Computed values

PET-OMat-S (machine-learned potential) gives Cd₂TeSe (space group Pmc2₁) a volume of the conventional unit cell of 264.1 Å³ and a number of formula units Z of 2.
RPBE+D3 gives hexagonal lithium antimonide (space group P6₃/mmc) a volume of the conventional unit cell (Z = 2) of 152.4 Å³.
PBE+U gives CsNiSiO₄ (space group P31c) a volume of the conventional unit cell of 238.6 Å³, a number of atoms in the cell of 14 and a volume per atom of 17.04 Å³.
PET-MAD-S 1.6 (machine-learned potential) gives Rb₄BiAsSb₄ (space group Fmm2) (remark: doubtful: it relaxed to a cell whose proportions differ from the given one's by over 8%) a volume of the conventional unit cell of 1745 Å³ and a number of atoms in the cell of 40.
r2SCAN+D3(BJ) predicts that Ti2Se3Te (space group P-6m2) has a volume of the conventional unit cell (12 atoms) of 278.5 Å³.
N12 predicts that Sc₄Ir₂Mg (space group R3̄m) has a volume of the conventional unit cell (hexagonal axes) of 402.2 Å³ and a number of formula units Z of 3.
DFT (PBEsol) predicts that TiNi₄Al (space group F4̄3m) has a volume of the conventional unit cell of 285.2 Å³, a number of atoms in the cell of 24 and a volume per atom of 11.88 Å³.
PET-MAD-S 1.6 (machine-learned potential) predicts that GaH2F (space group P4/mmm) has a volume of the conventional unit cell (4 atoms) of 45.18 Å³.